Calculated properties

formula; space group; system; method; remark; result
Si42.86N57.14 glass; -; H_i, site average; HSE; "this method failed its lab check in oxides; a learned potential made the glass"; "E(-/+) - E_VBM 2.35 eV; E_CBM - E(-/+) 1.86 eV"
WNi8 intermetallic; I4/mmm; (001) facet, thickness t = 5.3 Å; r²SCAN; -; average DOS within approximately ±0.2 eV of the Fermi level 1.398 states/eV per atom
CaNiO3 (calcium nickel oxide); I4/mcm; -; r2SCAN+U; -; "shortest Ni–O distance 1.88 angstrom; shortest Ca–O distance 2.36 angstrom"
Zn7Fe22O40 (zinc iron oxide); Cm; -; r2SCAN+U; -; magnetic moment 0.43 Bohr magnetons per atom
Ba3B2Se6; C2/m; -; r2SCAN+rVV10; -; mean atomic volume 29.6 Å³/atom
Au2ZnSiTe4; I-4; -; MS0; -; mean atomic volume 28.4 Å³/atom
Hf3Ni7 intermetallic; P-1; (-111) facet, spin-unpolarized; r²SCAN; -; surface energy σ 2.38 J m-2
Zr7S12 (zirconium sulfide); P-1; -; r²SCAN; -; "zirconium 4d density of states at the Fermi energy per eV per zirconium atom 0.70; sulfur 3p density of states at the Fermi energy per eV per sulfur atom 0.10"
K3PtH5 (potassium platinum hydride); P4/mbm; Li_Pt, 1 out of 4; DFT-LDA; -; "total spin magnetic moment of the cell 1 Bohr magnetons; largest on-site spin moment 0.063 Bohr magnetons"
caesium hexachlorogermanate; Fm-3m; V_Cl; DD-RSH-CAM; -; "E(0/+) - E_VBM 4.22 eV; E_CBM - E(0/+) 1.28 eV; E(-/0) - E_VBM 4.52 eV; E_CBM - E(-/0) 0.97 eV"
ZrCaSi2O7; C2; Zr_Si, growth conditions giving the lowest defect formation energy; r2SCAN with HSE06 band edges; -; "defect formation energy of the +1 charge state for EF at the valence band edge 0.38 eV; defect formation energy of the 0 charge state for EF at the valence band edge 1.52 eV; defect formation energy of the -1 charge state for EF at the valence band edge 7.47 eV; defect formation energy of the -2 charge state for EF at the valence band edge 13.71 eV"
Cu3VTe2S2; Cmm2; -; r²SCAN; -; "position of the strongest Raman peak 253 1/cm; percent of the area under the Raman spectrum due to the strongest band 30; scattering efficiency of the strongest Raman-active phonon 6300 ×10⁻⁹ per cm per sr; Raman scattering efficiency dS/dΩ summed over all modes 21000 ×10⁻⁹ per cm per sr; average electronic dielectric constant 8.73"
K2Zn(SO4)2·6H2O Tutton salt; -; -; r²SCAN; -; calculated direct gap Eg^dir 5.66 eV
Tb2CF2; P-3m1; -; r2SCAN+D4; 4f moments left out; magnetic moment 0.00 Bohr magnetons per atom
wolframite-type gallium orthotantalate; -; Ti_Ta, growth conditions giving the lowest defect formation energy; r2SCAN with HSE06 band edges; further charges may be stable; formation energy (EF = Eg/2) 0.38 eV
Cs4CaCd3Br12 (cesium calcium cadmium bromide); Im-3m; -; r2SCAN+rVV10; -; "cesium 5p occupation number per atom 6.0; normalized first moment of the occupied Cs 5p projected density of states about the VBM -6.55 eV; cadmium 4d occupation number per atom 10; normalized first moment of the occupied Cd 4d projected density of states about the VBM -7.23 eV; bromine 4p occupation number per atom 5.7; normalized first moment of the occupied Br 4p projected density of states about the VBM -1.19 eV"